DFT results

Crystal	Symmetry	Case	Method	Remark	Result
Sc4ZnGa	P21/m, monoclinic	-	DFT-r2SCAN	-	colour CIELAB (L*) 76; colour CIELAB (a*) 1; colour CIELAB (b*) 2; colour CIELAB (C*) 3
YScRu2	Fm-3m, cubic	-	DFT-r2SCAN	-	bulk modulus 134 GPa
PdIn(100)	C2/m, monoclinic	6.6-Å-thick slab	HISS	doubtful: it includes the strain energy of another functional's geometry	surface energy 1.4 J/m²
Pna21 MgGeN2(010) on P63mc InN(10-10)	-	-	r2SCAN+rVV10 with HSE06 band edges	-	valence offset (film less substrate) -1.33 eV; conduction offset (film less substrate) 2.15 eV
CaZn2Ti8O19	P1, triclinic	-	DFT-r2SCAN	-	mean Bader basin volume (Ca) 12.2 Å³; mean Bader basin volume (Zn) 9.5 Å³; mean Bader basin volume (Ti) 6.9 Å³; mean Bader basin volume (O) 12.6 Å³
ZnIn2S2TeSe	P1	-	PBEsol+D3(BJ)	-	mean electron mass 0.13 electron masses
Ca12Y18ZnGe18	R-3m, rhombohedral	-	DFT-r2SCAN	-	bulk modulus 60 GPa
MgVRh2	P4/mmm	-	DFT-r2SCAN	With all its spins parallel, the crystal lies 6.9 meV per spin above this order in r2SCAN, which is far more than in the model. So its spins don't follow the model, and none of these values can be relied on	Curie Weiss temperature 432 K
tetragonal Ta3B2(100) contact on orthorhombic Sc2S3(001)	-	-	r2SCAN+rVV10 with HSE06 band edges	this method failed a lab check: a barrier's change between two metals on one substrate	electron barrier 0.13 eV; hole barrier 1.80 eV
CsAs4O6I	P6/mmm, hexagonal	-	r2SCAN+rVV10	-	highest phonon frequency 780 cm-1; mean phonon frequency 306 cm-1; Debye temperature of the mean phonon frequency 587 K; widest phonon gap 193 cm-1; zero point energy 56.9 meV/atom; isochoric specific heat at 298 K 0.365 J/(g K)
ZnTiAs2O6	Cm, monoclinic	-	DFT-r2SCAN	-	elastic constant (C44) 17.1 GPa; elastic constant (C55) 15.3 GPa; elastic constant (C66) 34.1 GPa; elastic constant (C15) 13.8 GPa; elastic constant (C25) 11.1 GPa; elastic constant (C35) 15.5 GPa
ordered Rb0.875Na0.125Ge	Pa-3, cubic	-	DFT-r2SCAN	-	volume 36 Å³ per atom
Mg3CoRh2Sn3	P-62m, hexagonal	-	DFT-r2SCAN	-	permittivity at 633 nm (ε1) -5.5; permittivity at 633 nm (ε2) 15
TaW3Ir4Pt4	Amm2	-	DFT-r2SCAN	-	bulk modulus 326 GPa
CaGeO3 garnet	-	calcium-site lithium, 8c site (0, 0, 0), most favorable growth conditions for this defect	r2SCAN with HSE06 band edges	-	formation energy with Fermi level at valence band top (charge +3) 0.32 eV; formation energy with Fermi level at valence band top (charge +2) 0.81 eV; formation energy with Fermi level at valence band top (charge 0) 1.80 eV; formation energy with Fermi level at valence band top (charge -1) 3.33 eV
BaSi	Cmcm, orthorhombic	-	HSE06 + SOC	-	undoped carriers of each sign (300 K) 3e+20 per cm³; undoped carriers of each sign (600 K) 3.5e+20 per cm³; undoped carriers of each sign (900 K) 4.3e+20 per cm³
Cr2FeCoAl8	I4/mmm, tetragonal	-	DFT-PBEsol	not the ground state; without LO-TO splitting	top optical phonon 419 cm⁻¹
C9H12Cl2N4	P-1, triclinic	-	DFT-HSE06	-	calculated least direct gap 4.66 eV; calculated band gap with spin-orbit coupling 4.66 eV
SbCl5	P21/c, monoclinic	at 1 GPa	HISS	-	mean electron mass 1.10 electron masses
SrBi2O4	C2/m, monoclinic	electrons	r2SCAN + SOC	-	highest power factor over relaxation time (300 K) 11 ×10¹⁰ W/(m K² s); highest power factor over relaxation time (600 K) 21 ×10¹⁰ W/(m K² s); highest power factor over relaxation time (900 K) 30 ×10¹⁰ W/(m K² s)
YCu2/GaN(0001)	-	-	r2SCAN with HSE06 band edges	this method failed its lab check	electron barrier 1.09 eV; hole barrier 2.06 eV
GeWF6	R-3, rhombohedral	-	r2SCAN+U and HSE06	has imaginary modes	highest polar longitudinal frequency 601 cm-1
Cu(111)/CaCO3(10−14) stack	-	-	r2SCAN+rVV10	this method failed a lab check: a work of adhesion's change between two substrates	work of separation 0.59 J/m²; work of adhesion (at most twice the metal's surface energy) 0.59 J/m²; contact angle 133 degrees
MgZrZn10	Pmmm, orthorhombic	-	DFT-r2SCAN	-	elastic constant (C11) 206 GPa; elastic constant (C12) 55.3 GPa; elastic constant (C13) 48.3 GPa; elastic constant (C22) 163 GPa; elastic constant (C23) 60.3 GPa; elastic constant (C33) 160 GPa
Cs3AlTe3	P21/c, monoclinic	-	r2SCAN+rVV10	-	highest phonon frequency 329 cm-1; mean phonon frequency 96 cm-1; Debye temperature of the mean phonon frequency 184 K; widest phonon gap 92 cm-1; zero point energy 17.9 meV/atom; isochoric specific heat at 298 K 0.209 J/(g K)
BaCoZnGa2	P4/mmm, tetragonal	-	DFT-r2SCAN	-	electrons per atom (filled shells, Ba 5p) 5.9; band centre from the Fermi level (filled shells, Ba 5p) -13.78 eV; electrons per atom (filled shells, Co 3d) 8.0; band centre from the Fermi level (filled shells, Co 3d) -2.08 eV; electrons per atom (filled shells, Zn 3d) 10; band centre from the Fermi level (filled shells, Zn 3d) -7.32 eV
Ni2GaSi3	C2221	-	DFT-r2SCAN	-	field gradient Vzz (Ga) -1.72 ×10²¹ V/m²; field gradient's asymmetry (Ga) 0.02; quadrupole coupling size (Ga) 7.10 MHz; highest NQR line (Ga) 3.55 MHz
tetragonal CoPt(100) on monoclinic HfSe3(001)	-	-	r2SCAN+rVV10	this method failed a lab check: work of separation	work of separation 1.92 J/m²
Ag2MnBr5	Cm, monoclinic	-	r2SCAN+U+rVV10	-	largest spin moment within a sphere 4.47 μB
Ca2TeS	R-3m	-	r2SCAN+rVV10	-	energy above hull 52 meV/atom; cohesive energy 4.66 eV/atom; density 3.67 g/cm³; formation energy with spin-orbit coupling -2.149 eV/atom
LaIr2	Fd-3m	-	DFT-r2SCAN	-	elastic constant (C11) 257 GPa; elastic constant (C12) 152 GPa; elastic constant (C44) 81.2 GPa
Fr2PdH6	Fm-3m, cubic	at 2 GPa	DFT-PBEsol	-	lowest optical phonon at the zone centre (negative if imaginary) 52.18 cm⁻¹; mean electronic relative permittivity 3.275; long-wavelength refractive index (mean over directions) 1.810; birefringence (extraordinary less ordinary index) 0.000